Computed values

r2SCAN+rVV10 gives C8H8AgN3O3 [P-1, no. 2] a second-order elastic constant C44 of 11.4 GPa, a second-order elastic constant C55 of 5.2 GPa, a second-order elastic constant C66 of 4.4 GPa, a second-order elastic constant C14 of 2.9 GPa, a second-order elastic constant C15 of 1.0 GPa and a second-order elastic constant C16 of 1.5 GPa.
r2SCAN predicts that KLiO [Cmce] has a second-order elastic constant C11 of 49.2 GPa, a second-order elastic constant C12 of 7.2 GPa, a second-order elastic constant C13 of 16.0 GPa, a second-order elastic constant C22 of 119 GPa, a second-order elastic constant C23 of 41.3 GPa and a second-order elastic constant C33 of 102 GPa.
r2SCAN predicts that Sr2MgIn4Ga3 [P-4m2, no. 115] has a second-order elastic constant C11 of 66.2 GPa, a second-order elastic constant C12 of 40.3 GPa, a second-order elastic constant C13 of 25.8 GPa, a second-order elastic constant C33 of 95.9 GPa, a second-order elastic constant C44 of 24.2 GPa and a second-order elastic constant C66 of 24.5 GPa.
r2SCAN+rVV10 gives ordered Ba0.5Sr0.5S [R-3m, no. 166] a second-order elastic constant C11 of 87.1 GPa, a second-order elastic constant C12 of 26.6 GPa, a second-order elastic constant C13 of 35.4 GPa, a second-order elastic constant C33 of 81.6 GPa, a second-order elastic constant C44 of 39.9 GPa and a second-order elastic constant C14 of 12.2 GPa.
r2SCAN gives Mg2CrGa3 [Cmcm, no. 63] a second-order elastic constant C44 of 45.4 GPa, a second-order elastic constant C55 of 24.1 GPa and a second-order elastic constant C66 of 60.2 GPa.
r2SCAN+rVV10 predicts that H2O [Cmc21] has a second-order elastic constant C44 of 5.0 GPa, a second-order elastic constant C55 of 4.3 GPa and a second-order elastic constant C66 of 5.0 GPa.
r2SCAN gives Ba2CuF6 [Cmce, no. 64] a second-order elastic constant C44 of 35.7 GPa, a second-order elastic constant C55 of 18.5 GPa and a second-order elastic constant C66 of 29.4 GPa.
r2SCAN predicts that Rh2HfSi [Cmcm] has a second-order elastic constant C44 of 60.1 GPa, a second-order elastic constant C55 of 117 GPa and a second-order elastic constant C66 of 112 GPa.
r2SCAN predicts that Hg5O4Br2 [Ibam, no. 72] has a second-order elastic constant C11 of 88.8 GPa, a second-order elastic constant C12 of 26.3 GPa, a second-order elastic constant C13 of 52.4 GPa, a second-order elastic constant C22 of 73.9 GPa, a second-order elastic constant C23 of 38.7 GPa and a second-order elastic constant C33 of 89.0 GPa.
r2SCAN predicts that CoNi [Pnma, no. 62] has a second-order elastic constant C44 of 116 GPa, a second-order elastic constant C55 of 123 GPa and a second-order elastic constant C66 of 64.9 GPa.
r2SCAN predicts that BaCu2Se2 [I4/mmm] has a second-order elastic constant C11 of 118 GPa, a second-order elastic constant C12 of 21.8 GPa, a second-order elastic constant C13 of 43.4 GPa, a second-order elastic constant C33 of 101 GPa, a second-order elastic constant C44 of 15.2 GPa and a second-order elastic constant C66 of 16.2 GPa.
r2SCAN+rVV10 gives La4AuSe2S [P2/m] a second-order elastic constant C46 of 14.2 GPa.
r2SCAN predicts that SrAgZn2Ge [Imm2, no. 44] has a second-order elastic constant C44 of 33.3 GPa, a second-order elastic constant C55 of 31.7 GPa and a second-order elastic constant C66 of 20.2 GPa.
r2SCAN+U+rVV10 predicts that CsTi2Cl7 [P21/m, no. 11] has a second-order elastic constant C44 of 8.9 GPa, a second-order elastic constant C55 of 7.4 GPa, a second-order elastic constant C66 of 8.4 GPa, a second-order elastic constant C15 of 1.5 GPa, a second-order elastic constant C25 of -0.5 GPa and a second-order elastic constant C35 of 0.5 GPa.
r2SCAN predicts that CrFe2Pt [P4/mmm, no. 123] has a second-order elastic constant C11 of 279 GPa, a second-order elastic constant C12 of 166 GPa, a second-order elastic constant C13 of 105 GPa, a second-order elastic constant C33 of 282 GPa, a second-order elastic constant C44 of 126 GPa and a second-order elastic constant C66 of 173 GPa.
r2SCAN predicts that Ag5BiSe4 [Immm, no. 71] has a second-order elastic constant C11 of 78.1 GPa, a second-order elastic constant C12 of 50.9 GPa, a second-order elastic constant C13 of 39.1 GPa, a second-order elastic constant C22 of 88.4 GPa, a second-order elastic constant C23 of 42.4 GPa and a second-order elastic constant C33 of 96.3 GPa.
r2SCAN predicts that BaHf2N3 [Immm, no. 71] has a second-order elastic constant C44 of 95.3 GPa, a second-order elastic constant C55 of 52.2 GPa and a second-order elastic constant C66 of 135 GPa.
r2SCAN predicts that Ni6Zn5Si [Immm, no. 71] has a second-order elastic constant C44 of 119 GPa, a second-order elastic constant C55 of 73.7 GPa and a second-order elastic constant C66 of 105 GPa.
r2SCAN+rVV10 and r2SCAN gives tetragonal Ag2HgI4 a second-order elastic constant C11 of 24.5 GPa, a second-order elastic constant C12 of 19.1 GPa, a second-order elastic constant C13 of 17.4 GPa, a second-order elastic constant C33 of 22.5 GPa, a second-order elastic constant C44 of 7.4 GPa and a second-order elastic constant C66 of 9.0 GPa.
r2SCAN gives CaIrVO6 [C2/c, no. 15] a second-order elastic constant C11 of 241 GPa, a second-order elastic constant C12 of 100 GPa, a second-order elastic constant C13 of 77.3 GPa, a second-order elastic constant C22 of 193 GPa, a second-order elastic constant C23 of 77.6 GPa and a second-order elastic constant C33 of 136 GPa.
r2SCAN predicts that Ca4Cu4Si3 [Cmcm, no. 63] has a second-order elastic constant C44 of 23.9 GPa, a second-order elastic constant C55 of 52.7 GPa and a second-order elastic constant C66 of 23.8 GPa.
r2SCAN+rVV10 predicts that C14H10CuN6O4 [Cc, no. 9] has a second-order elastic constant C44 of 5.6 GPa, a second-order elastic constant C55 of 6.2 GPa, a second-order elastic constant C66 of 10.9 GPa, a second-order elastic constant C15 of 2.6 GPa, a second-order elastic constant C25 of -2.1 GPa and a second-order elastic constant C35 of 2.4 GPa.
r2SCAN gives V5Ru3 [Cmmm, no. 65] a second-order elastic constant C11 of 437 GPa, a second-order elastic constant C12 of 139 GPa, a second-order elastic constant C13 of 137 GPa, a second-order elastic constant C22 of 388 GPa, a second-order elastic constant C23 of 192 GPa and a second-order elastic constant C33 of 376 GPa.
r2SCAN predicts that ordered Ba1.5Sr3.5Ga2 [C2/m, no. 12] has a second-order elastic constant C44 of 11.0 GPa, a second-order elastic constant C55 of 4.4 GPa, a second-order elastic constant C66 of 8.8 GPa, a second-order elastic constant C15 of -4.2 GPa, a second-order elastic constant C25 of 2.2 GPa and a second-order elastic constant C35 of -1.0 GPa.
r2SCAN+U gives YMnGaO5 [Pbam, no. 55] a second-order elastic constant C11 of 247 GPa, a second-order elastic constant C12 of 122 GPa, a second-order elastic constant C13 of 124 GPa, a second-order elastic constant C22 of 380 GPa, a second-order elastic constant C23 of 112 GPa and a second-order elastic constant C33 of 387 GPa.
r2SCAN predicts that Ge3As4 [P-43m, no. 215] has a second-order elastic constant C11 of 91.3 GPa, a second-order elastic constant C12 of 37.4 GPa and a second-order elastic constant C44 of 43.0 GPa.
r2SCAN gives ZnAl2Se4 [I-42m] a second-order elastic constant C11 of 70.4 GPa, a second-order elastic constant C12 of 43.7 GPa, a second-order elastic constant C13 of 30.7 GPa, a second-order elastic constant C33 of 67.3 GPa, a second-order elastic constant C44 of 33.8 GPa and a second-order elastic constant C66 of 48.0 GPa.
r2SCAN gives Hf2Co2Ir2InAl [P-4m2, no. 115] a second-order elastic constant C11 of 320 GPa, a second-order elastic constant C12 of 97.2 GPa, a second-order elastic constant C13 of 152 GPa, a second-order elastic constant C33 of 268 GPa, a second-order elastic constant C44 of 111 GPa and a second-order elastic constant C66 of 62.3 GPa.
r2SCAN gives CaCuZn2 [Cmcm] a second-order elastic constant C44 of 17.9 GPa, a second-order elastic constant C55 of 48.6 GPa and a second-order elastic constant C66 of 31.4 GPa.
r2SCAN gives BaAgMgF6 [C2/m] a second-order elastic constant C11 of 104 GPa, a second-order elastic constant C12 of 50.8 GPa, a second-order elastic constant C13 of 38.5 GPa, a second-order elastic constant C22 of 120 GPa, a second-order elastic constant C23 of 47.7 GPa and a second-order elastic constant C33 of 51.9 GPa.
r2SCAN gives MnCu2Al3 [P4/mmm, no. 123] a second-order elastic constant C11 of 200 GPa, a second-order elastic constant C12 of 78.9 GPa, a second-order elastic constant C13 of 114 GPa, a second-order elastic constant C33 of 139 GPa, a second-order elastic constant C44 of 111 GPa and a second-order elastic constant C66 of 98.8 GPa.
r2SCAN predicts that Rb2Ti4O9 [C2/m, no. 12] has a second-order elastic constant C46 of -7.3 GPa.